Zr3Al4C6 (zirconium aluminum carbide) in R-3m, No. 166 by r2SCAN => phonon contribution to the Helmholtz free energy (T = 50 K) 79 meV atom⁻¹, phonon contribution to the Helmholtz free energy (T = 100 K) 78 meV atom⁻¹, phonon contribution to the Helmholtz free energy (T = 200 K) 73 meV atom⁻¹, phonon contribution to the Helmholtz free energy (T = 298 K) 61 meV atom⁻¹, phonon contribution to the Helmholtz free energy (T = 600 K) -9 meV atom⁻¹, phonon contribution to the Helmholtz free energy (T = 1000 K) -155 meV atom⁻¹
Ba2PrSbO6 in R-3, No. 148 by r2SCAN => phonon contribution to the Helmholtz free energy (T = 50 K) 52 meV atom⁻¹, phonon contribution to the Helmholtz free energy (T = 100 K) 49 meV atom⁻¹, phonon contribution to the Helmholtz free energy (T = 200 K) 34 meV atom⁻¹, phonon contribution to the Helmholtz free energy (T = 298 K) 11 meV atom⁻¹, phonon contribution to the Helmholtz free energy (T = 600 K) -99 meV atom⁻¹, phonon contribution to the Helmholtz free energy (T = 1000 K) -301 meV atom⁻¹
Al2Se3 in P3m1 by r2SCAN+rVV10 => phonon contribution to the Helmholtz free energy (T = 50 K) 38 meV atom⁻¹, phonon contribution to the Helmholtz free energy (T = 100 K) 34 meV atom⁻¹, phonon contribution to the Helmholtz free energy (T = 200 K) 17 meV atom⁻¹, phonon contribution to the Helmholtz free energy (T = 298 K) -9 meV atom⁻¹, phonon contribution to the Helmholtz free energy (T = 600 K) -133 meV atom⁻¹, phonon contribution to the Helmholtz free energy (T = 1000 K) -357 meV atom⁻¹
TaSb3S8 in R-3m, No. 166 by r2SCAN+rVV10 => phonon contribution to the Helmholtz free energy (T = 50 K) 34 meV atom⁻¹, phonon contribution to the Helmholtz free energy (T = 100 K) 30 meV atom⁻¹, phonon contribution to the Helmholtz free energy (T = 200 K) 11 meV atom⁻¹, phonon contribution to the Helmholtz free energy (T = 298 K) -18 meV atom⁻¹, phonon contribution to the Helmholtz free energy (T = 600 K) -149 meV atom⁻¹, phonon contribution to the Helmholtz free energy (T = 1000 K) -383 meV atom⁻¹
Ba4Mn3ScO12 (barium manganese scandium oxide) in R-3m, No. 166 by r2SCAN+U => phonon contribution to the Helmholtz free energy (T = 50 K) 58 meV atom⁻¹, phonon contribution to the Helmholtz free energy (T = 100 K) 56 meV atom⁻¹, phonon contribution to the Helmholtz free energy (T = 200 K) 45 meV atom⁻¹, phonon contribution to the Helmholtz free energy (T = 298 K) 26 meV atom⁻¹, phonon contribution to the Helmholtz free energy (T = 600 K) -70 meV atom⁻¹, phonon contribution to the Helmholtz free energy (T = 1000 K) -253 meV atom⁻¹
Ca2MgSbAs in Cmc2_1, No. 36 by r2SCAN+rVV10 => phonon contribution to the Helmholtz free energy (T = 50 K) 29 meV atom⁻¹, phonon contribution to the Helmholtz free energy (T = 100 K) 25 meV atom⁻¹, phonon contribution to the Helmholtz free energy (T = 200 K) 6 meV atom⁻¹, phonon contribution to the Helmholtz free energy (T = 298 K) -25 meV atom⁻¹, phonon contribution to the Helmholtz free energy (T = 600 K) -163 meV atom⁻¹, phonon contribution to the Helmholtz free energy (T = 1000 K) -404 meV atom⁻¹
Ba2TaO4 in I4/mmm by r2SCAN => phonon contribution to the Helmholtz free energy (T = 50 K) 48 meV atom⁻¹, phonon contribution to the Helmholtz free energy (T = 100 K) 45 meV atom⁻¹, phonon contribution to the Helmholtz free energy (T = 200 K) 31 meV atom⁻¹, phonon contribution to the Helmholtz free energy (T = 298 K) 8 meV atom⁻¹, phonon contribution to the Helmholtz free energy (T = 600 K) -102 meV atom⁻¹, phonon contribution to the Helmholtz free energy (T = 1000 K) -306 meV atom⁻¹
Ca6N2Te3 in R-3c, No. 167 by r2SCAN+rVV10 => phonon contribution to the Helmholtz free energy (T = 50 K) 36 meV atom⁻¹, phonon contribution to the Helmholtz free energy (T = 100 K) 33 meV atom⁻¹, phonon contribution to the Helmholtz free energy (T = 200 K) 15 meV atom⁻¹, phonon contribution to the Helmholtz free energy (T = 298 K) -13 meV atom⁻¹, phonon contribution to the Helmholtz free energy (T = 600 K) -141 meV atom⁻¹, phonon contribution to the Helmholtz free energy (T = 1000 K) -369 meV atom⁻¹
Ba2CuO2Cl in R-3m by r2SCAN => phonon contribution to the Helmholtz free energy (T = 50 K) 37 meV atom⁻¹, phonon contribution to the Helmholtz free energy (T = 100 K) 32 meV atom⁻¹, phonon contribution to the Helmholtz free energy (T = 200 K) 11 meV atom⁻¹, phonon contribution to the Helmholtz free energy (T = 298 K) -20 meV atom⁻¹, phonon contribution to the Helmholtz free energy (T = 600 K) -156 meV atom⁻¹, phonon contribution to the Helmholtz free energy (T = 1000 K) -395 meV atom⁻¹
V2F7 (vanadium fluoride) in C2/c, No. 15 by r2SCAN+U => phonon contribution to the Helmholtz free energy (T = 50 K) 57 meV atom⁻¹, phonon contribution to the Helmholtz free energy (T = 100 K) 55 meV atom⁻¹, phonon contribution to the Helmholtz free energy (T = 200 K) 43 meV atom⁻¹, phonon contribution to the Helmholtz free energy (T = 298 K) 23 meV atom⁻¹, phonon contribution to the Helmholtz free energy (T = 600 K) -77 meV atom⁻¹, phonon contribution to the Helmholtz free energy (T = 1000 K) -266 meV atom⁻¹
4H-Ag in P6_3/mmc, No. 194 by r2SCAN => phonon contribution to the Helmholtz free energy (T = 50 K) 19 meV atom⁻¹, phonon contribution to the Helmholtz free energy (T = 100 K) 12 meV atom⁻¹, phonon contribution to the Helmholtz free energy (T = 200 K) -16 meV atom⁻¹, phonon contribution to the Helmholtz free energy (T = 298 K) -55 meV atom⁻¹, phonon contribution to the Helmholtz free energy (T = 600 K) -221 meV atom⁻¹, phonon contribution to the Helmholtz free energy (T = 1000 K) -501 meV atom⁻¹
CuSnIrS4 in Imma by r2SCAN => phonon contribution to the Helmholtz free energy (T = 50 K) 42 meV atom⁻¹, phonon contribution to the Helmholtz free energy (T = 100 K) 40 meV atom⁻¹, phonon contribution to the Helmholtz free energy (T = 200 K) 25 meV atom⁻¹, phonon contribution to the Helmholtz free energy (T = 298 K) 1 meV atom⁻¹, phonon contribution to the Helmholtz free energy (T = 600 K) -113 meV atom⁻¹, phonon contribution to the Helmholtz free energy (T = 1000 K) -322 meV atom⁻¹
NiAs-type CrSe in P6_3/mmc, No. 194 by r2SCAN => phonon contribution to the Helmholtz free energy (T = 50 K) 26 meV atom⁻¹, phonon contribution to the Helmholtz free energy (T = 100 K) 22 meV atom⁻¹, phonon contribution to the Helmholtz free energy (T = 200 K) 1 meV atom⁻¹, phonon contribution to the Helmholtz free energy (T = 298 K) -32 meV atom⁻¹, phonon contribution to the Helmholtz free energy (T = 600 K) -175 meV atom⁻¹, phonon contribution to the Helmholtz free energy (T = 1000 K) -425 meV atom⁻¹
MoC4O4F6 in P-1, No. 2 by r2SCAN+U+rVV10 => phonon contribution to the Helmholtz free energy (T = 50 K) 106 meV atom⁻¹, phonon contribution to the Helmholtz free energy (T = 100 K) 103 meV atom⁻¹, phonon contribution to the Helmholtz free energy (T = 200 K) 93 meV atom⁻¹, phonon contribution to the Helmholtz free energy (T = 298 K) 76 meV atom⁻¹, phonon contribution to the Helmholtz free energy (T = 600 K) -4 meV atom⁻¹, phonon contribution to the Helmholtz free energy (T = 1000 K) -159 meV atom⁻¹
ordered Sr0.25Ca0.75TiO3 in Pm, No. 6 by r2SCAN => phonon contribution to the Helmholtz free energy (T = 50 K) 63 meV atom⁻¹, phonon contribution to the Helmholtz free energy (T = 100 K) 62 meV atom⁻¹, phonon contribution to the Helmholtz free energy (T = 200 K) 53 meV atom⁻¹, phonon contribution to the Helmholtz free energy (T = 298 K) 36 meV atom⁻¹, phonon contribution to the Helmholtz free energy (T = 600 K) -51 meV atom⁻¹, phonon contribution to the Helmholtz free energy (T = 1000 K) -223 meV atom⁻¹
SrMnPtO6 in P312 by r2SCAN => phonon contribution to the Helmholtz free energy (T = 50 K) 67 meV atom⁻¹, phonon contribution to the Helmholtz free energy (T = 100 K) 65 meV atom⁻¹, phonon contribution to the Helmholtz free energy (T = 200 K) 56 meV atom⁻¹, phonon contribution to the Helmholtz free energy (T = 298 K) 39 meV atom⁻¹, phonon contribution to the Helmholtz free energy (T = 600 K) -48 meV atom⁻¹, phonon contribution to the Helmholtz free energy (T = 1000 K) -219 meV atom⁻¹
Sr5N2Se2 in C2/m, No. 12 by r2SCAN+rVV10 => phonon contribution to the Helmholtz free energy (T = 50 K) 30 meV atom⁻¹, phonon contribution to the Helmholtz free energy (T = 100 K) 25 meV atom⁻¹, phonon contribution to the Helmholtz free energy (T = 200 K) 4 meV atom⁻¹, phonon contribution to the Helmholtz free energy (T = 298 K) -28 meV atom⁻¹, phonon contribution to the Helmholtz free energy (T = 600 K) -169 meV atom⁻¹, phonon contribution to the Helmholtz free energy (T = 1000 K) -415 meV atom⁻¹
MgMnP4O12 in C2/c, No. 15 by r2SCAN+U => phonon contribution to the Helmholtz free energy (T = 50 K) 97 meV atom⁻¹, phonon contribution to the Helmholtz free energy (T = 100 K) 96 meV atom⁻¹, phonon contribution to the Helmholtz free energy (T = 200 K) 89 meV atom⁻¹, phonon contribution to the Helmholtz free energy (T = 298 K) 76 meV atom⁻¹, phonon contribution to the Helmholtz free energy (T = 600 K) 6 meV atom⁻¹, phonon contribution to the Helmholtz free energy (T = 1000 K) -138 meV atom⁻¹
Ba3Zn3(TeO6)(PO4)2 in P321, No. 150 by r2SCAN => phonon contribution to the Helmholtz free energy (T = 50 K) 72 meV atom⁻¹, phonon contribution to the Helmholtz free energy (T = 100 K) 69 meV atom⁻¹, phonon contribution to the Helmholtz free energy (T = 200 K) 58 meV atom⁻¹, phonon contribution to the Helmholtz free energy (T = 298 K) 38 meV atom⁻¹, phonon contribution to the Helmholtz free energy (T = 600 K) -55 meV atom⁻¹, phonon contribution to the Helmholtz free energy (T = 1000 K) -233 meV atom⁻¹
Gd3GaO6 (gadolinium gallium oxide) in Cmc2_1, No. 36 by r2SCAN => phonon contribution to the Helmholtz free energy (T = 50 K) 58 meV atom⁻¹, phonon contribution to the Helmholtz free energy (T = 100 K) 56 meV atom⁻¹, phonon contribution to the Helmholtz free energy (T = 200 K) 45 meV atom⁻¹, phonon contribution to the Helmholtz free energy (T = 298 K) 26 meV atom⁻¹, phonon contribution to the Helmholtz free energy (T = 600 K) -69 meV atom⁻¹, phonon contribution to the Helmholtz free energy (T = 1000 K) -252 meV atom⁻¹
ordered MgSn0.5Si0.5P2 in I-4, No. 82 by r2SCAN => phonon contribution to the Helmholtz free energy (T = 50 K) 49 meV atom⁻¹, phonon contribution to the Helmholtz free energy (T = 100 K) 46 meV atom⁻¹, phonon contribution to the Helmholtz free energy (T = 200 K) 34 meV atom⁻¹, phonon contribution to the Helmholtz free energy (T = 298 K) 13 meV atom⁻¹, phonon contribution to the Helmholtz free energy (T = 600 K) -92 meV atom⁻¹, phonon contribution to the Helmholtz free energy (T = 1000 K) -289 meV atom⁻¹
ZnFeIrO6 in P-31c by r2SCAN+U => phonon contribution to the Helmholtz free energy (T = 50 K) 67 meV atom⁻¹, phonon contribution to the Helmholtz free energy (T = 100 K) 65 meV atom⁻¹, phonon contribution to the Helmholtz free energy (T = 200 K) 57 meV atom⁻¹, phonon contribution to the Helmholtz free energy (T = 298 K) 41 meV atom⁻¹, phonon contribution to the Helmholtz free energy (T = 600 K) -44 meV atom⁻¹, phonon contribution to the Helmholtz free energy (T = 1000 K) -212 meV atom⁻¹
trigonal GeSb2Te4 by r2SCAN+rVV10 => phonon contribution to the Helmholtz free energy (T = 50 K) 15 meV atom⁻¹, phonon contribution to the Helmholtz free energy (T = 100 K) 7 meV atom⁻¹, phonon contribution to the Helmholtz free energy (T = 200 K) -25 meV atom⁻¹, phonon contribution to the Helmholtz free energy (T = 298 K) -69 meV atom⁻¹, phonon contribution to the Helmholtz free energy (T = 600 K) -247 meV atom⁻¹, phonon contribution to the Helmholtz free energy (T = 1000 K) -545 meV atom⁻¹
Y2O(CN2)2 in C2/c, No. 15 by r2SCAN => phonon contribution to the Helmholtz free energy (T = 50 K) 100 meV atom⁻¹, phonon contribution to the Helmholtz free energy (T = 100 K) 99 meV atom⁻¹, phonon contribution to the Helmholtz free energy (T = 200 K) 91 meV atom⁻¹, phonon contribution to the Helmholtz free energy (T = 298 K) 77 meV atom⁻¹, phonon contribution to the Helmholtz free energy (T = 600 K) 1 meV atom⁻¹, phonon contribution to the Helmholtz free energy (T = 1000 K) -149 meV atom⁻¹
CdI2-type VI2 in P-3m1 by r2SCAN+U+rVV10 => phonon contribution to the Helmholtz free energy (T = 50 K) 21 meV atom⁻¹, phonon contribution to the Helmholtz free energy (T = 100 K) 15 meV atom⁻¹, phonon contribution to the Helmholtz free energy (T = 200 K) -12 meV atom⁻¹, phonon contribution to the Helmholtz free energy (T = 298 K) -50 meV atom⁻¹, phonon contribution to the Helmholtz free energy (T = 600 K) -211 meV atom⁻¹, phonon contribution to the Helmholtz free energy (T = 1000 K) -485 meV atom⁻¹
PtN2Se2 in C2/m, No. 12 by r2SCAN+rVV10 => phonon contribution to the Helmholtz free energy (T = 50 K) 52 meV atom⁻¹, phonon contribution to the Helmholtz free energy (T = 100 K) 47 meV atom⁻¹, phonon contribution to the Helmholtz free energy (T = 200 K) 24 meV atom⁻¹, phonon contribution to the Helmholtz free energy (T = 298 K) -9 meV atom⁻¹, phonon contribution to the Helmholtz free energy (T = 600 K) -153 meV atom⁻¹, phonon contribution to the Helmholtz free energy (T = 1000 K) -399 meV atom⁻¹
ErTaO4 (erbium tantalum oxide) in P2/c, No. 13 by r2SCAN => phonon contribution to the Helmholtz free energy (T = 50 K) 68 meV atom⁻¹, phonon contribution to the Helmholtz free energy (T = 100 K) 66 meV atom⁻¹, phonon contribution to the Helmholtz free energy (T = 200 K) 56 meV atom⁻¹, phonon contribution to the Helmholtz free energy (T = 298 K) 39 meV atom⁻¹, phonon contribution to the Helmholtz free energy (T = 600 K) -49 meV atom⁻¹, phonon contribution to the Helmholtz free energy (T = 1000 K) -220 meV atom⁻¹
melilite-type Ba2MgSi2O7 by r2SCAN => phonon contribution to the Helmholtz free energy (T = 50 K) 77 meV atom⁻¹, phonon contribution to the Helmholtz free energy (T = 100 K) 75 meV atom⁻¹, phonon contribution to the Helmholtz free energy (T = 200 K) 65 meV atom⁻¹, phonon contribution to the Helmholtz free energy (T = 298 K) 49 meV atom⁻¹, phonon contribution to the Helmholtz free energy (T = 600 K) -37 meV atom⁻¹, phonon contribution to the Helmholtz free energy (T = 1000 K) -203 meV atom⁻¹
Sm3Sb5O12 in I-43m, No. 217 by r2SCAN => phonon contribution to the Helmholtz free energy (T = 50 K) 56 meV atom⁻¹, phonon contribution to the Helmholtz free energy (T = 100 K) 53 meV atom⁻¹, phonon contribution to the Helmholtz free energy (T = 200 K) 41 meV atom⁻¹, phonon contribution to the Helmholtz free energy (T = 298 K) 20 meV atom⁻¹, phonon contribution to the Helmholtz free energy (T = 600 K) -82 meV atom⁻¹, phonon contribution to the Helmholtz free energy (T = 1000 K) -274 meV atom⁻¹
Pb2(CO3)Br2 in P4/mbm, No. 127 by r2SCAN => phonon contribution to the Helmholtz free energy (T = 50 K) 61 meV atom⁻¹, phonon contribution to the Helmholtz free energy (T = 100 K) 54 meV atom⁻¹, phonon contribution to the Helmholtz free energy (T = 200 K) 30 meV atom⁻¹, phonon contribution to the Helmholtz free energy (T = 298 K) -3 meV atom⁻¹, phonon contribution to the Helmholtz free energy (T = 600 K) -140 meV atom⁻¹, phonon contribution to the Helmholtz free energy (T = 1000 K) -376 meV atom⁻¹
CuSeO4 in Pnma, No. 62 by r2SCAN => phonon contribution to the Helmholtz free energy (T = 50 K) 72 meV atom⁻¹, phonon contribution to the Helmholtz free energy (T = 100 K) 70 meV atom⁻¹, phonon contribution to the Helmholtz free energy (T = 200 K) 60 meV atom⁻¹, phonon contribution to the Helmholtz free energy (T = 298 K) 42 meV atom⁻¹, phonon contribution to the Helmholtz free energy (T = 600 K) -46 meV atom⁻¹, phonon contribution to the Helmholtz free energy (T = 1000 K) -217 meV atom⁻¹
Ag2P2O7 in C2/c, No. 15 by r2SCAN => phonon contribution to the Helmholtz free energy (T = 50 K) 84 meV atom⁻¹, phonon contribution to the Helmholtz free energy (T = 100 K) 82 meV atom⁻¹, phonon contribution to the Helmholtz free energy (T = 200 K) 71 meV atom⁻¹, phonon contribution to the Helmholtz free energy (T = 298 K) 54 meV atom⁻¹, phonon contribution to the Helmholtz free energy (T = 600 K) -31 meV atom⁻¹, phonon contribution to the Helmholtz free energy (T = 1000 K) -196 meV atom⁻¹